Crystal	Space group	Functional	d ln μ/d ln V of the magnetic moment μ
monoclinic Zr-Fe compound Zr2Fe	C2/m	r2SCAN	2.70